Computed values

Crystal, Symmetry, Method, Result
lanthanum magnesium rhodium germanide La2MgRh4Ge3, "P-4m2, No. 115", DFT-r2SCAN, unscreened plasma frequency 3.57 eV; root-mean-square Fermi velocity 3.66 ×10⁵ m/s; ρλ 15.9 ×10⁻¹⁶ Ω m²; lowest free-carrier plasma energy 3.02 eV; largest principal value of ωp 3.82 eV; resistivity–mean free path product along the best axis 13.9 ×10⁻¹⁶ Ω m²
Hf5Rh4Cu, P4/mmm, DFT-r2SCAN, unscreened plasma frequency 5.16 eV; root-mean-square Fermi velocity 4.67 ×10⁵ m/s; ρλ 9.16 ×10⁻¹⁶ Ω m²; lowest free-carrier plasma energy 3.11 eV; largest principal value of ωp 5.93 eV; resistivity–mean free path product along the best axis 6.97 ×10⁻¹⁶ Ω m²
V5Mn4P4, I4/m, DFT-r2SCAN, unscreened plasma frequency 1.77 eV; root-mean-square Fermi velocity 1.50 ×10⁵ m/s; ρλ 25.2 ×10⁻¹⁶ Ω m²; lowest free-carrier plasma energy 1.65 eV; largest principal value of ωp 1.98 eV; resistivity–mean free path product along the best axis 20.8 ×10⁻¹⁶ Ω m²
Er-Mg-Sn compound ErMgSn, "I4/mmm, No. 139", DFT-r2SCAN, unscreened plasma frequency 3.09 eV; root-mean-square Fermi velocity 5.38 ×10⁵ m/s; ρλ 29.0 ×10⁻¹⁶ Ω m²; lowest free-carrier plasma energy 2.15 eV; largest principal value of ωp 3.46 eV; resistivity–mean free path product along the best axis 23.4 ×10⁻¹⁶ Ω m²
lutetium molybdenum selenide LuMo6Se8, "R-3, No. 148", DFT-r2SCAN, unscreened plasma frequency 1.27 eV; root-mean-square Fermi velocity 1.58 ×10⁵ m/s; ρλ 51.3 ×10⁻¹⁶ Ω m²; lowest free-carrier plasma energy 0.87 eV; largest principal value of ωp 1.82 eV; resistivity–mean free path product along the best axis 25.2 ×10⁻¹⁶ Ω m²
Y-Pd compound Y3Pd2, "P4/mbm, No. 127", DFT-r2SCAN, unscreened plasma frequency 2.04 eV; root-mean-square Fermi velocity 2.47 ×10⁵ m/s; ρλ 32.3 ×10⁻¹⁶ Ω m²; lowest free-carrier plasma energy 1.61 eV; largest principal value of ωp 2.71 eV; resistivity–mean free path product along the best axis 19.3 ×10⁻¹⁶ Ω m²
La-Mg compound LaMg2, "P6/mmm, No. 191", DFT-r2SCAN, unscreened plasma frequency 3.74 eV; root-mean-square Fermi velocity 4.36 ×10⁵ m/s; ρλ 16.2 ×10⁻¹⁶ Ω m²; lowest free-carrier plasma energy 2.94 eV; largest principal value of ωp 4.97 eV; resistivity–mean free path product along the best axis 9.78 ×10⁻¹⁶ Ω m²
calcium palladium silicide Ca3Pd7Si4, "C2/m, No. 12", DFT-r2SCAN, unscreened plasma frequency 3.08 eV; root-mean-square Fermi velocity 3.87 ×10⁵ m/s; ρλ 21.9 ×10⁻¹⁶ Ω m²; lowest free-carrier plasma energy 2.57 eV; largest principal value of ωp 3.59 eV; resistivity–mean free path product along the best axis 17.0 ×10⁻¹⁶ Ω m²
Mn-Co compound MnCo, "R-3m, No. 166", DFT-r2SCAN, unscreened plasma frequency 4.15 eV; root-mean-square Fermi velocity 3.20 ×10⁵ m/s; ρλ 10.7 ×10⁻¹⁶ Ω m²; lowest free-carrier plasma energy 1.91 eV; largest principal value of ωp 4.90 eV; resistivity–mean free path product along the best axis 7.77 ×10⁻¹⁶ Ω m²
barium palladium gallium arsenide Ba2Pd4GaAs3, "P-4m2, No. 115", DFT-r2SCAN, unscreened plasma frequency 3.88 eV; root-mean-square Fermi velocity 4.42 ×10⁵ m/s; ρλ 15.6 ×10⁻¹⁶ Ω m²; lowest free-carrier plasma energy 2.27 eV; largest principal value of ωp 4.47 eV; resistivity–mean free path product along the best axis 11.8 ×10⁻¹⁶ Ω m²
Rh-Au-Zn compound RhAu4Zn5, "P4/mmm, No. 123", DFT-r2SCAN, unscreened plasma frequency 7.04 eV; root-mean-square Fermi velocity 10.9 ×10⁵ m/s; ρλ 11.1 ×10⁻¹⁶ Ω m²; lowest free-carrier plasma energy 6.22 eV; largest principal value of ωp 7.42 eV; resistivity–mean free path product along the best axis 10.0 ×10⁻¹⁶ Ω m²
Mg-Cu-Ga compound Mg2CuGa2, "C2/m, No. 12", DFT-r2SCAN, unscreened plasma frequency 6.31 eV; root-mean-square Fermi velocity 8.97 ×10⁵ m/s; ρλ 11.7 ×10⁻¹⁶ Ω m²; lowest free-carrier plasma energy 5.58 eV; largest principal value of ωp 6.77 eV; resistivity–mean free path product along the best axis 10.4 ×10⁻¹⁶ Ω m²
strontium lanthanum scandium selenide Sr3La3ScSe8, "R-3m, No. 166", r2SCAN+rVV10, unscreened plasma frequency 2.72 eV; root-mean-square Fermi velocity 5.12 ×10⁵ m/s; ρλ 34.5 ×10⁻¹⁶ Ω m²; lowest free-carrier plasma energy 2.63 eV; largest principal value of ωp 2.76 eV; resistivity–mean free path product along the best axis 34.0 ×10⁻¹⁶ Ω m²
Ba-Pt-Au-Sn compound BaPtAuSn2, "P4/nmm, No. 129", DFT-r2SCAN, unscreened plasma frequency 4.67 eV; root-mean-square Fermi velocity 6.77 ×10⁵ m/s; ρλ 16.1 ×10⁻¹⁶ Ω m²; lowest free-carrier plasma energy 3.56 eV; largest principal value of ωp 5.13 eV; resistivity–mean free path product along the best axis 13.2 ×10⁻¹⁶ Ω m²
Mg-Ni compound Mg5Ni3, "C2/c, No. 15", DFT-r2SCAN, unscreened plasma frequency 4.10 eV; root-mean-square Fermi velocity 5.04 ×10⁵ m/s; ρλ 15.3 ×10⁻¹⁶ Ω m²; lowest free-carrier plasma energy 3.77 eV; largest principal value of ωp 4.61 eV; resistivity–mean free path product along the best axis 12.3 ×10⁻¹⁶ Ω m²
Mg-Hf-Pd compound MgHfPd, "P4/nmm, No. 129", DFT-r2SCAN, unscreened plasma frequency 5.12 eV; root-mean-square Fermi velocity 5.95 ×10⁵ m/s; ρλ 12.2 ×10⁻¹⁶ Ω m²; lowest free-carrier plasma energy 4.19 eV; largest principal value of ωp 5.52 eV; resistivity–mean free path product along the best axis 11.0 ×10⁻¹⁶ Ω m²
Sc-Hf-Pd-Al compound ScHfPd2Al4, "Amm2, No. 38", DFT-r2SCAN, unscreened plasma frequency 3.55 eV; root-mean-square Fermi velocity 6.51 ×10⁵ m/s; ρλ 27.0 ×10⁻¹⁶ Ω m²; lowest free-carrier plasma energy 1.67 eV; largest principal value of ωp 4.26 eV; resistivity–mean free path product along the best axis 18.6 ×10⁻¹⁶ Ω m²
La-Y-Mg compound LaYMg, "Cmcm, No. 63", DFT-r2SCAN, unscreened plasma frequency 2.65 eV; root-mean-square Fermi velocity 3.10 ×10⁵ m/s; lowest free-carrier plasma energy 1.88 eV; largest principal value of ωp 3.18 eV
Sr6Mg5In, Cmmm, DFT-r2SCAN, unscreened plasma frequency 3.29 eV; root-mean-square Fermi velocity 4.31 ×10⁵ m/s; ρλ 21.5 ×10⁻¹⁶ Ω m²; lowest free-carrier plasma energy 3.23 eV; largest principal value of ωp 3.37 eV; resistivity–mean free path product along the best axis 21.2 ×10⁻¹⁶ Ω m²
La2Ni3InSi4, P-4m2, DFT-r2SCAN, unscreened plasma frequency 4.05 eV; root-mean-square Fermi velocity 5.41 ×10⁵ m/s; ρλ 17.2 ×10⁻¹⁶ Ω m²; lowest free-carrier plasma energy 2.18 eV; largest principal value of ωp 4.72 eV; resistivity–mean free path product along the best axis 12.9 ×10⁻¹⁶ Ω m²
antiperovskite Fe3AgN, -, DFT-r2SCAN, unscreened plasma frequency 3.16 eV; root-mean-square Fermi velocity 2.94 ×10⁵ m/s; ρλ 16.9 ×10⁻¹⁶ Ω m²; current spin polarisation P -2 %
La8Ge5Se, "I-4, No. 82", DFT-r2SCAN, unscreened plasma frequency 1.55 eV; root-mean-square Fermi velocity 1.99 ×10⁵ m/s; ρλ 44.9 ×10⁻¹⁶ Ω m²; lowest free-carrier plasma energy 1.52 eV; largest principal value of ωp 1.61 eV; resistivity–mean free path product along the best axis 41.8 ×10⁻¹⁶ Ω m²
Ti-Pd-Au compound Ti2Pd9Au, "P4/mmm, No. 123", DFT-r2SCAN, unscreened plasma frequency 3.75 eV; root-mean-square Fermi velocity 4.03 ×10⁵ m/s; ρλ 17.0 ×10⁻¹⁶ Ω m²; lowest free-carrier plasma energy 2.28 eV; largest principal value of ωp 4.30 eV; resistivity–mean free path product along the best axis 13.6 ×10⁻¹⁶ Ω m²
potassium thallium plutonium selenide K4TlPu3Se8, "R-3m, No. 166", r2SCAN+rVV10, unscreened plasma frequency 1.17 eV; root-mean-square Fermi velocity 1.17 ×10⁵ m/s; ρλ 63.6 ×10⁻¹⁶ Ω m²; lowest free-carrier plasma energy 0.10 eV; largest principal value of ωp 1.43 eV; resistivity–mean free path product along the best axis 42.6 ×10⁻¹⁶ Ω m²
Nb-Rh-Ir compound Nb3Rh2Ir, "P4/mmm, No. 123", DFT-r2SCAN, unscreened plasma frequency 7.21 eV; root-mean-square Fermi velocity 6.33 ×10⁵ m/s; ρλ 6.31 ×10⁻¹⁶ Ω m²; lowest free-carrier plasma energy 6.81 eV; largest principal value of ωp 7.40 eV; resistivity–mean free path product along the best axis 5.88 ×10⁻¹⁶ Ω m²
RuI2Br, "Ama2, No. 40", r2SCAN+rVV10, unscreened plasma frequency 1.05 eV; root-mean-square Fermi velocity 1.71 ×10⁵ m/s; ρλ 77.5 ×10⁻¹⁶ Ω m²; lowest free-carrier plasma energy 0.91 eV; largest principal value of ωp 1.20 eV; resistivity–mean free path product along the best axis 58.8 ×10⁻¹⁶ Ω m²
Nb2CrMn, P4/mmm, DFT-r2SCAN, unscreened plasma frequency 5.68 eV; root-mean-square Fermi velocity 6.22 ×10⁵ m/s; ρλ 10.0 ×10⁻¹⁶ Ω m²; lowest free-carrier plasma energy 5.46 eV; largest principal value of ωp 5.78 eV; resistivity–mean free path product along the best axis 9.61 ×10⁻¹⁶ Ω m²
zirconium ruthenium phosphide Zr3Ru4P4, "Immm, No. 71", DFT-r2SCAN, unscreened plasma frequency 3.31 eV; root-mean-square Fermi velocity 3.98 ×10⁵ m/s; ρλ 18.8 ×10⁻¹⁶ Ω m²; lowest free-carrier plasma energy 2.36 eV; largest principal value of ωp 3.97 eV; resistivity–mean free path product along the best axis 13.5 ×10⁻¹⁶ Ω m²
Pd-Au-Bi compound Pd2Au4Bi3, "C2/m, No. 12", DFT-r2SCAN, unscreened plasma frequency 5.38 eV; root-mean-square Fermi velocity 8.01 ×10⁵ m/s; ρλ 14.5 ×10⁻¹⁶ Ω m²; lowest free-carrier plasma energy 5.14 eV; largest principal value of ωp 5.68 eV; resistivity–mean free path product along the best axis 13.2 ×10⁻¹⁶ Ω m²
Y-Mg-Hf compound YMg14Hf, "Amm2, No. 38", DFT-r2SCAN, unscreened plasma frequency 4.09 eV; root-mean-square Fermi velocity 5.29 ×10⁵ m/s; ρλ 17.3 ×10⁻¹⁶ Ω m²; lowest free-carrier plasma energy 2.73 eV; largest principal value of ωp 4.73 eV; resistivity–mean free path product along the best axis 13.4 ×10⁻¹⁶ Ω m²
Co-Zn compound Co3Zn5, "Fmmm, No. 69", DFT-r2SCAN, unscreened plasma frequency 2.58 eV; root-mean-square Fermi velocity 2.71 ×10⁵ m/s; ρλ 22.3 ×10⁻¹⁶ Ω m²; lowest free-carrier plasma energy 2.22 eV; largest principal value of ωp 2.87 eV; resistivity–mean free path product along the best axis 19.4 ×10⁻¹⁶ Ω m²
titanium niobium gallium carbide Ti2Nb2GaC3, "P6_3/mmc, No. 194", DFT-r2SCAN, unscreened plasma frequency 3.02 eV; root-mean-square Fermi velocity 2.63 ×10⁵ m/s; ρλ 15.7 ×10⁻¹⁶ Ω m²; lowest free-carrier plasma energy 2.94 eV; largest principal value of ωp 3.19 eV; resistivity–mean free path product along the best axis 15.5 ×10⁻¹⁶ Ω m²